According to SevenNet-l3i5 (machine-learned potential), LiN₃ (lithium nitride) (C2/m) has a volume of the unit cell (8 atoms) of 92.38 Å³.

At the r2SCAN meta-GGA level, Cs₃Bi₇O₉Te₃ (P6₃) shows a volume of the unit cell of 1300 Å³ and a number of atoms in the cell of 44.

At the GGA-PBEsol level, CdHg4Se5 (R3m) shows a cell volume V (hexagonal axes) of 865.8 Å³ and a number of formula units Z of 3.

According to DFT-LDA, Lu₂S (lutetium sulfide) (P4/nmm) has a cell volume V of 130.8 Å³ and a number of formula units Z of 2.

According to r2SCAN meta-GGA, GeSi3C3Sn (Pm) has a conventional cell volume (Z = 2) of 224.3 Å³.

At the r2SCAN+rVV10 level, ZrSnTe4 (Cmc21) shows a cell volume (Z = 4) of 767.8 Å³ and a volume per atom of 31.99 Å³.

According to GGA-PBEsol, Cu2BiO3 (P21/c) has a unit-cell volume of 318.6 Å³ and a number of atoms in the cell of 24.

At the GGA-PBE level, LuGaO3 (R3c) shows a unit cell volume (hexagonal axes) of 353.5 Å³ and a number of formula units Z of 6.

According to PET-OMat-S (machine-learned potential), Hf₆NiSb₂ (hafnium nickel antimonide) (P-62m) has a unit cell volume of 187.0 Å³, a number of atoms in the cell of 9 and a volume per atom of 20.78 Å³.

According to GGA-PBE, intermetallic NbMnRh₆ (Fm-3m) has a unit cell volume (32 atoms) of 457.0 Å³.

At the r2SCAN+rVV10 level, K₂La₅In₂Te₆ (potassium lanthanum indium telluride) (P-3m1) shows a unit cell volume (Z = 1) of 529.4 Å³.

At the r2SCAN+U+rVV10 level, NiZrSnO6 (P6322) shows a cell volume V (Z = 2) of 200.2 Å³.

At the vdW-DF-cx level, K₂Be₂PAs (P-6m2) shows a unit cell volume of 129.1 Å³ and a number of formula units Z of 1.

At the PET-OMat-S (machine-learned potential) level, YPt₂Sb₂ (yttrium platinum antimonide) (I4/mmm) shows a conventional cell volume (10 atoms) of 232.0 Å³.

At the GFN1-xTB (tight binding) level, PbSi2Ge2C5 (R3m) shows a unit cell volume (hexagonal axes, 30 atoms) of 382.7 Å³.

According to DFT-LDA, MnSnSe4 (C2/m) has a volume of the conventional unit cell (12 atoms) of 263.9 Å³ and a volume per atom of 21.99 Å³.

According to LAK, rhombohedral Bi (R-3m) (remark: doubtful: it relaxed to a cell whose proportions differ from the given one's by over 8%) has a cell volume V (hexagonal axes) of 253.0 Å³ and a number of atoms in the cell of 6.

At the rVV10 level, NbS₂ (niobium sulfide) (R-3m) shows a cell volume (hexagonal axes) of 183.7 Å³, a number of atoms in the cell of 9 and a volume per atom of 20.41 Å³.

At the r2SCAN meta-GGA level, CdZn₃Te₄ (cadmium zinc telluride) (Pm) shows a conventional cell volume (8 atoms) of 241.4 Å³.

According to PBEsol+SOC, cubic Na₃Bi has a volume of the conventional unit cell (16 atoms) of 443.2 Å³.

According to GGA-PBEsol, Hf₃Sb (hafnium antimonide) (Pm-3m) has a unit-cell volume of 83.12 Å³, a number of formula units Z of 1 and a volume per atom of 20.78 Å³.

At the GGA-PBE level, Li₄OI₂ (P4/mmm) shows a volume of the conventional unit cell (Z = 2) of 260.3 Å³.

According to bond-order (force field), ZnCd3Te4 (P-43m) has a cell volume V of 258.1 Å³ and a number of formula units Z of 1.

At the rigid-ion Morse (force field) level, Al2GeSiO7 (Cm) shows a unit cell volume of 226.4 Å³ and a number of formula units Z of 2.

According to r2SCAN meta-GGA, intermetallic Sc₆Cu₅Zn (Cmmm) has a cell volume V of 412.8 Å³, a number of atoms in the cell of 24 and a volume per atom of 17.20 Å³.

At the r2SCAN+rVV10 level, Bi₂Sb₂Te₃ (R-3m) shows a cell volume (hexagonal axes, 21 atoms) of 700.2 Å³ and a volume per atom of 33.34 Å³.

At the r2SCAN+rVV10 level, SrTiCl6 (P1) shows a volume of the unit cell of 209.9 Å³, a number of formula units Z of 1 and a volume per atom of 26.24 Å³.

According to optB88-vdW, Ca5Pd (P-62m) has a unit-cell volume of 192.4 Å³ and a number of formula units Z of 1.

According to GGA-PBE, 3C-Ag has a volume of the conventional unit cell (4 atoms) of 71.27 Å³.

At the OFR2 level, intermetallic IrRh (P-6m2) shows a volume of the conventional unit cell (2 atoms) of 27.78 Å³ and a volume per atom of 13.89 Å³.

According to SevenNet-0 (machine-learned potential), Gd₂CuS₄ (gadolinium copper sulfide) (I4/mmm) has a cell volume of 289.5 Å³, a number of formula units Z of 2 and a volume per atom of 20.68 Å³.

According to DFT-LDA, intermetallic V₂Ru (I4/mmm) has a cell volume V of 75.89 Å³ and a number of atoms in the cell of 6.